First-principles data

When NaMgBO3 [C2/c] is calculated with r2SCAN, the total spin moment per formula unit is 0.00 μB.